Computed values

Calculations on Al₃AgCo₂ (space group P3m1) (in the Co₂CuAl₃ lattice) with PBEsol+DMFT yield a Sommerfeld coefficient γ of 53.640 mJ/(mol K²).
With r²SCAN, we obtain for Ga₂ZnBaSi (space group Imm2) an E_above_hull of 28 meV/atom, a cohesive energy of the solid of 3.17 eV per atom, an electronic density of states at the Fermi level N(EF) of 0.20 per eV per atom, an unenhanced Sommerfeld coefficient γ of 2.35 mJ/(mol K²) and a crystal density of 5.74 g/cc.
With r²SCAN+rVV10, we obtain for Hg2SeS (space group P-4m2) an E_above_hull of 38 meV/atom, a cohesive energy of the solid of 2.03 eV per atom, an electronic density of states at the Fermi level N(EF) of 0.006 per eV per atom, an unenhanced Sommerfeld coefficient γ of 0.052 mJ/(mol K²), a crystal density of 7.80 g/cc and a formation energy E_f calculated with spin–orbit coupling (SOC) of -0.222 eV per atom.
Calculations on Ir₃NiSc₂ (space group R3̄m) with r²SCAN yield an E_above_hull of 8 meV/atom, a cohesive energy of the solid of 6.47 eV per atom, an electronic density of states at the Fermi level N(EF) of 0.74 per eV per atom, an unenhanced Sommerfeld coefficient γ of 10.50 mJ/(mol K²), a crystal density of 12.77 g/cc and a formation energy E_f calculated with spin–orbit coupling (SOC) of -0.801 eV per atom.